Calculated properties

BaSrSm4O8 (Pmc21) was studied in hybrid DFT (HSE06) (remark: 4f levels left out), where its calculated band-gap energy equals 4.7 eV.